When fergusonite lanthanum orthoniobate (No. 15) is calculated with r2SCAN, the lowest q = 0 optical phonon frequency ν_opt (minus sign if imaginary) is 92.28 1/cm, the ⟨ε∞⟩ is 4.412 and the directionally averaged long-wavelength refractive index is 2.100. Measurements on it find a refractive index of 2.077 (fergusonite, single crystal, least principal value).
We ran r2SCAN with spin–orbit coupling on holes in MoTe2 (P-6m2) (remark: The undoped crystal's own electrons and holes change the coefficient by 10 μV/K or more up to 10¹⁹ per cm³ at 900 K, and the second set's often at heavier doping and lower temperature too. Those values hang on the gap, and on giving electrons and holes the same relaxation time. r2SCAN usually makes a gap too narrow. HSE06 gives these bands a gap of 1.17 eV) and found that its Seebeck coefficient at 300 K and a carrier concentration of 1e+18 cm⁻³ is 582 μV K⁻¹, its Seebeck coefficient at 300 K and a carrier concentration of 1e+19 cm⁻³ is 385 μV K⁻¹, its Seebeck coefficient at 300 K and a carrier concentration of 1e+20 cm⁻³ is 200 μV K⁻¹ and its Seebeck coefficient at 300 K and a carrier concentration of 1e+21 cm⁻³ is 65 μV K⁻¹.
We ran r2SCAN with HSE06's shift on amorphous Sb42Ge22Se36 (remark: a learned potential made the glass; this method failed a lab check: Tauc gap, between like materials) and found that its calculated Eg (Tauc) is 0.434 eV.
When GePd3 (No. 63) is calculated with r2SCAN, the principal EFG component Vzz at the Ge site is 6.87 ×10²¹ V/m², the (Vxx − Vyy)/Vzz at the Ge site is 0.06, the Ge quadrupolar coupling constant CQ (absolute value) is 32.5 MHz and the Ge NQR frequency ν_NQR (highest line) is 5.42 MHz.